DFT results

MoS2 [P-6m2] / PET-OMAD-S+D3(BJ) (machine-learned potential) / unit cell volume (9 atoms) 151.0 Å³ / volume per atom 16.78 Å³
orthorhombic LiSn2Se3 [Immm, orthorhombic] / r2SCAN+rVV10 / unit-cell volume 284.8 Å³ / number of atoms in the cell 12
trigonal Mg2ZnO3 [P-3m1, trigonal] / optB88-vdW / cell volume V 58.81 Å³ / number of atoms in the cell 6
trigonal Ba3CdV2O9 [P-3m1, trigonal] / PBE+U / volume of the unit cell 207.6 Å³ / number of atoms in the cell 15